Simulation summary

Sn$_{2}$VSe$_{3}$Te$_{3}$ (space group P3m1, trigonal) was studied in optB88-vdW (remark: another spin order may be lower), where its net moment equals 1.31 μB per formula unit. Within DFT (r2SCAN), SrIn$_{2}$S$_{4}$ (space group Fddd, orthorhombic) is found to have a total spin moment of 0.00 μB per formula unit. Li$_{6}$Mg$_{6}$In$_{6}$Te$_{17}$Se (space group P1, triclinic) was studied in HSEsol, where its total spin moment equals 0.00 μB per formula unit. monoclinic CrRuO5 (space group P21/c, No. 14) was studied in r²SCAN+rVV10, where its net moment equals 0.00 μB per formula unit. Within DFT (r2SCAN), Pd$_{48}$AsP$_{15}$ (space group Cm, monoclinic) is found to have a magnetic moment of 0.00 μB per formula unit. HfMnPtRh (space group F-43m) was studied in hybrid DFT (HSE06) (remark: another spin order may be lower), where its net magnetic moment equals 5.48 μB/formula unit. Mn$_{2}$GeB (space group Pmn2$_{1}$, orthorhombic) was studied in DFT (r2SCAN) (remark: another spin order may be lower), where its net moment per formula unit equals 4.54 μB. Within DFT (r2SCAN), YbBiO$_{4}$ (space group Fddd, orthorhombic) (remark: the magnetic order is undecided) is found to have a magnetic moment per formula unit of 0.00 μB. Within DFT (r2SCAN), K$_{3}$AgSn$_{2}$O$_{6}$ (space group P2$_{1}$, monoclinic) is found to have a total spin moment of 0.00 μB/formula unit. W3Te2Se4 (space group Cmcm) was studied in r²SCAN+rVV10, where its total magnetic moment equals 0.00 μB per formula unit. Pd$_{3}$AuH (space group Pm-3m, cubic) was studied in DFT (r2SCAN), where its magnetic moment per formula unit equals 0.00 μB. Y$_{2}$PtTe$_{2}$ (space group R-3m, rhombohedral) was studied in DFT (PBE), where its total magnetic moment equals 0.00 μB/formula unit. Ba$_{2}$CuSi$_{2}$O$_{7}$ (space group P-42$_{1}$m, tetragonal) was studied in r²SCAN-L (remark: other calculations of this phase find no net moment), where its total magnetic moment equals 1.00 μB per formula unit. Within hybrid DFT (HSE06), Na$_{3}$In$_{2}$Hf$_{4}$N$_{8}$F (space group R-3m, rhombohedral) is found to have a net magnetic moment per formula unit of 0.00 μB. Within r²SCAN+rVV10, GeTaS4 (space group I-42m) is found to have a magnetic moment of 0.00 μB/formula unit. Ga4TiO8 (space group C2/m) was studied in hybrid DFT (HSE06), where its magnetic moment equals 0.00 μB/formula unit. Within DFT (PBEsol), LiMgCuAl (space group F-43m, cubic) is found to have a magnetic moment of 0.00 μB per formula unit. Within DFT (r2SCAN), Tb$_{5}$Ru$_{2}$O$_{12}$ (space group C2/m, monoclinic) (remark: 4f moments left out) is found to have a total spin moment of 0.00 μB per formula unit. LiNiGa$_{2}$ (space group Fm-3m, cubic) was studied in r²SCAN+rVV10, where its total magnetic moment per formula unit equals 0.00 μB. Within r²SCAN+rVV10, Au$_{3}$In$_{3}$P$_{4}$ (space group R3m, rhombohedral) is found to have a net magnetic moment per formula unit of 0.00 μB. MgVO$_{3}$ (space group Cmcm, orthorhombic) was studied in r²SCAN+D3(BJ)-ATM (remark: other calculations of this phase find no net moment), where its net magnetic moment equals 1.0 μB per formula unit. La5Zn4In (space group P4/mmm) was studied in DFT (r2SCAN), where its net magnetic moment equals 0.34 μB per formula unit. AgGa$_{3}$As$_{2}$Se$_{2}$ (space group Fmm2, orthorhombic) was studied in DFT (r2SCAN), where its magnetic moment equals 0.00 μB/formula unit. Within DFT (r2SCAN), AgCd$_{2}$AlS$_{4}$ (space group I-42m, tetragonal) is found to have a net magnetic moment of 0.00 μB per formula unit. Within DFT (PBE), BaAu (space group Pm-3m, cubic) is found to have a net moment per formula unit of 0.00 μB. Be$_{2}$Ge$_{5}$N$_{8}$ (space group Pnma, orthorhombic) was studied in DFT (r2SCAN), where its total magnetic moment equals 0.00 μB per formula unit. Within DFT (r2SCAN), V$_{5}$Si$_{16}$ (space group C2, monoclinic) is found to have a net magnetic moment of 0.00 μB per formula unit. Within DFT (r2SCAN), Pd$_{2}$PbSn$_{3}$ (space group P-4m2, tetragonal) is found to have a magnetic moment of 0.00 μB/formula unit. Fe$_{4}$Ti$_{2}$O$_{9}$ (space group P1, triclinic) was studied in r²SCAN+U, where its magnetic moment equals 0.00 μB/formula unit. Within DFT (r2SCAN), Pd$_{3}$Te$_{2}$ (space group Cmcm, orthorhombic) is found to have a total spin moment per formula unit of 0.00 μB. Mg2Si (space group Fm-3m) was studied in r²SCAN+rVV10, where its net moment per formula unit equals 0.00 μB. BeP2N4 (space group R-3) was studied in DFT (r2SCAN), where its net moment per formula unit equals 0.00 μB.